First-principles data

We ran r²SCAN on monoclinic Zn3Rh2Ca2 in C2/m, monoclinic and found that its ρλ figure of merit along the worst transport axis is 22.1 ×10⁻¹⁶ Ω m².

When orthorhombic Ga3Mn in Pnma, orthorhombic is calculated with r²SCAN, the ρλ figure of merit along the worst transport axis is 33.9 ×10⁻¹⁶ Ω m².

When orthorhombic Ir2CaGe4 in Pnma, orthorhombic is calculated with r²SCAN, the ρλ figure of merit along the worst transport axis is 67.4 ×10⁻¹⁶ Ω m².

We ran r²SCAN on hexagonal Ga9Rh2Ba in P6/mmm, hexagonal and found that its ρλ figure of merit along the worst transport axis is 38.0 ×10⁻¹⁶ Ω m².

We ran r²SCAN on ScTi2Ga2 in P4/mbm and found that its ρλ figure of merit along the worst transport axis is 31.8 ×10⁻¹⁶ Ω m².

We ran r²SCAN on orthorhombic In2LaCa3 in Pmc21, orthorhombic and found that its ρλ figure of merit along the worst transport axis is 50.5 ×10⁻¹⁶ Ω m².

When tetragonal AgMg3Y4 in P4/mmm, tetragonal is calculated with r²SCAN, the ρλ figure of merit along the worst transport axis is 18.9 ×10⁻¹⁶ Ω m² and the spin polarization of the current is -6 %.

When La2RuPt3Ge4 in P-4m2 is calculated with r²SCAN, the ρλ figure of merit along the worst transport axis is 136 ×10⁻¹⁶ Ω m².

We ran r²SCAN on tetragonal TiSc4Sb5 in I4/mmm, tetragonal and found that its ρλ figure of merit along the worst transport axis is 42.1 ×10⁻¹⁶ Ω m².

When Ti3Ta in Cmcm is calculated with r²SCAN, the ρλ figure of merit along the worst transport axis is 11.9 ×10⁻¹⁶ Ω m².

We ran r²SCAN on tetragonal AuPd4Sr2As3 in P-4m2, tetragonal and found that its ρλ figure of merit along the worst transport axis is 31.2 ×10⁻¹⁶ Ω m².

We ran r²SCAN on tetragonal Ga2Sc5Ge in I4/mcm, tetragonal and found that its ρλ figure of merit along the worst transport axis is 33.8 ×10⁻¹⁶ Ω m² and its spin polarization of the current is 11 %.

When tetragonal MnW4 in I4/m, tetragonal is calculated with r²SCAN, the ρλ figure of merit along the worst transport axis is 14.1 ×10⁻¹⁶ Ω m².

We ran r²SCAN on monoclinic Co3Mn4Y2C3 in C2/c, monoclinic and found that its ρλ figure of merit along the worst transport axis is 77.0 ×10⁻¹⁶ Ω m².

When tetragonal BiZr5As2 in I4/mcm, tetragonal is calculated with r²SCAN, the ρλ figure of merit along the worst transport axis is 36.9 ×10⁻¹⁶ Ω m².

When ScMgTi in P4/nmm is calculated with r²SCAN, the ρλ figure of merit along the worst transport axis is 40.6 ×10⁻¹⁶ Ω m².

When orthorhombic Zn2RuLa in Pnma, orthorhombic is calculated with r²SCAN, the ρλ figure of merit along the worst transport axis is 58.8 ×10⁻¹⁶ Ω m².

We ran r²SCAN on Rh3B2 in R-3c and found that its ρλ figure of merit along the worst transport axis is 12.9 ×10⁻¹⁶ Ω m².

We ran r²SCAN on Sc2NbRu5B2 in P4/mbm and found that its ρλ figure of merit along the worst transport axis is 21.9 ×10⁻¹⁶ Ω m².

We ran r²SCAN on monoclinic ZnPtPd in Pm, monoclinic and found that its ρλ figure of merit along the worst transport axis is 15.7 ×10⁻¹⁶ Ω m².

We ran r²SCAN on LaScIr2Ga2 in P-3m1 and found that its ρλ figure of merit along the worst transport axis is 16.2 ×10⁻¹⁶ Ω m².

When tetragonal Ga3Zn4RhLa2 in P-4m2, tetragonal is calculated with r²SCAN, the ρλ figure of merit along the worst transport axis is 21.9 ×10⁻¹⁶ Ω m².

We ran r²SCAN on Rh2AgZn3 in Cmmm and found that its ρλ figure of merit along the worst transport axis is 22.8 ×10⁻¹⁶ Ω m².

When Ti3PtN in Imma is calculated with r²SCAN, the ρλ figure of merit along the worst transport axis is 31.4 ×10⁻¹⁶ Ω m².